TaNiPdAu (F222) by BEEF-vdW => unit cell volume (Z = 4) 246.9 Å³
L12 NiPt3 (Pm-3m) by LDA => conventional cell volume (Z = 1) 55.06 Å³
CaYSe2 (P4/mmm) by optB88-vdW => unit cell volume 99.25 Å³, number of formula units Z 1, volume per atom 24.81 Å³
Na4NiTeO6 (P-1) by r2SCAN+U => unit cell volume (Z = 2) 273.8 Å³
Pb2LaTaO6 (R-3) by CAM-B3LYP => volume of the unit cell (hexagonal axes) 473.2 Å³, number of atoms in the cell 30
NbW2Mo2S10 (Cm) by rVV10 => volume of the conventional unit cell 560.8 Å³, number of formula units Z 2
thallium(III) phosphate (TlPO4) (I41/amd) by r2SCAN+rVV10 => unit cell volume (24 atoms) 284.6 Å³, volume per atom 11.86 Å³
Pb4HfZrTi2O12 (I4mm) by PBEsol => unit cell volume 532.1 Å³, number of formula units Z 2, volume per atom 13.30 Å³
Pd6AuCu2Sn3 (Pmmm) by SevenNet-0 (machine-learned potential) => volume of the conventional unit cell (Z = 1) 196.0 Å³
ordered Cd0.5Zn0.5Te (I-42d) by PET-OMat-S (machine-learned potential) => unit cell volume (16 atoms) 524.1 Å³, volume per atom 32.76 Å³
MnCo2Pb3 (Cmmm) by SevenNet-l3i5 (machine-learned potential) => unit cell volume 238.0 Å³, number of formula units Z 2
Bi2SbSe3 (P3m1) by LDA => unit cell volume 331.9 Å³, number of formula units Z 2
FeMoF6 (P2/c) by r2SCAN+U => volume of the conventional unit cell 212.0 Å³, number of atoms in the cell 16
HfCo3Zn2 (P4/mmm) by HSE06 (remark: doubtful: the cell isn't fully relaxed) => cell volume (Z = 1) 88.52 Å³, volume per atom 14.75 Å³
ordered Ta0.5Nb0.5O2 (P-421m) by PBEsol => conventional cell volume 140.1 Å³, number of atoms in the cell 12
BaSrSi4 (I-4m2) by PBEsol => unit cell volume 281.5 Å³, number of formula units Z 2
TiRh5 (Cmmm) by PET-OMAD-S (machine-learned potential) => unit-cell volume 163.7 Å³, number of formula units Z 2, volume per atom 13.64 Å³
Zn5HgS6 (Pm) by MS2 => volume of the conventional unit cell (Z = 1) 247.2 Å³
RuPtCuAl (Pmmm) by AM05 => unit cell volume (4 atoms) 52.47 Å³
La4GePTe2 (P2/m) by PBEsol => volume of the conventional unit cell 243.3 Å³, number of formula units Z 1, volume per atom 30.41 Å³
Sb2(AsO4)(PO4) (P21/m) by r2SCAN => conventional cell volume 352.3 Å³, number of formula units Z 2, volume per atom 14.68 Å³
calcium nitride fluoride (Ca2NF) (I41/amd) by LDA => unit cell volume 231.9 Å³, number of formula units Z 4, volume per atom 14.49 Å³
3R-MoSe2 (R3m) by LDA => volume of the unit cell (hexagonal axes, 9 atoms) 176.8 Å³, volume per atom 19.64 Å³
BaSbAsBi (Cm) by LDA => unit-cell volume (16 atoms) 512.6 Å³
Al2AsSb (Cm) by PET-OMat-S (machine-learned potential) => volume of the unit cell 214.4 Å³, number of formula units Z 2, volume per atom 26.81 Å³
CsK2At3 (P-3m1) by PBEsol => cell volume (6 atoms) 302.3 Å³
CaNiScO4 (P21/c) by r2SCAN+U => volume of the conventional unit cell (28 atoms) 314.2 Å³
LiCuNiF6 (P42nm) by r2SCAN+U => conventional cell volume (Z = 2) 187.6 Å³, volume per atom 10.42 Å³
Rh2SnPb3 (Pn-3m) by r2SCAN => conventional cell volume 281.5 Å³, number of formula units Z 2
Cr2SiOSe4 (R3m) by r2SCAN+rVV10 => cell volume (hexagonal axes, Z = 30) 5069 Å³
Sc5Ag4Cd (P4/mmm) by r2SCAN => unit cell volume (Z = 1) 203.6 Å³
AlBNP (P-6m2) by r2SCAN+D3(BJ) => conventional cell volume (Z = 1) 62.42 Å³